{"compound": "NaMoCl6", "space_group": "P42/m", "method": "r2SCAN+U+rVV10", "magnetic moment [μB/atom]": 0.00}
{"compound": "NbTe2(20-1)/GaSe(0001) (P6_3/mmc) junction", "method": "r2SCAN+rVV10", "shortest distance across [Å]": 3.78, "interface dipole [eV]": 0.33}
{"compound": "Mg4S5Cl6", "space_group": "P-1, No. 2", "method": "r2SCAN meta-GGA", "volume [Å³/atom]": 27.0}
{"compound": "Ti6IrN", "space_group": "P-1", "method": "r2SCAN meta-GGA", "colour CIELAB (L*)": 79, "colour CIELAB (a*)": -1, "colour CIELAB (b*)": 2, "colour CIELAB (C*)": 2}
{"compound": "Tl2GaTi(AsO4)3", "space_group": "P213", "method": "r2SCAN meta-GGA", "density [g/cm³]": 5.94, "energy above competing phases [meV/atom]": 12, "cohesive energy [eV/atom]": 4.54}
{"compound": "CsLaS2", "space_group": "R3m, No. 160", "method": "PET-MAD-S 1.6 (machine-learned potential)", "formation energy [eV/atom]": -2.22}
{"compound": "TaBeZn", "space_group": "Imma", "system": "(013) surface", "method": "r2SCAN meta-GGA", "work function [eV]": 4.27}
{"compound": "Ni9CuAl2", "space_group": "P4/mmm, No. 123", "method": "r2SCAN meta-GGA", "shear modulus [GPa]": 93.8, "Young's modulus [GPa]": 244, "Poisson ratio": 0.30, "density [g/cm³]": 8.21, "hydrostatic bulk modulus [GPa]": 203, "universal anisotropy index": 1.4}
{"compound": "Ca2IrO4", "space_group": "I4/mmm", "method": "r2SCAN meta-GGA", "density [g/cm³]": 6.193, "mean distance to the nearest neighbour [Å]": 2.043, "lattice constant a [Å]": 3.874, "lattice constant c [Å]": 12.02, "mean distance from the Ca site to its 9 nearest neighbours [Å]": 2.633}
{"compound": "InGaO3 II", "system": "holes", "method": "r2SCAN+SOC", "Seebeck coefficient at 300 K (doping 1e+18 per cm³) [μV/K]": 752, "Seebeck coefficient at 300 K (doping 1e+19 per cm³) [μV/K]": 553, "Seebeck coefficient at 300 K (doping 1e+20 per cm³) [μV/K]": 357, "Seebeck coefficient at 300 K (doping 1e+21 per cm³) [μV/K]": 174}
{"compound": "Hg3(PO4)Cl", "space_group": "P2_13, No. 198", "method": "r2SCAN meta-GGA", "electrons per atom (filled shells, Cl 3p)": 5.7, "band centre from the valence band top (filled shells, Cl 3p) [eV]": -1.46}
{"compound": "melilite-type Ba2MnSi2O7", "method": "r2SCAN+U", "rms displacement along one axis at 298 K (Ba) [Å]": 0.089, "rms displacement along one axis at 298 K (Mn) [Å]": 0.087, "rms displacement along one axis at 298 K (Si) [Å]": 0.075, "rms displacement along one axis at 298 K (O) [Å]": 0.100}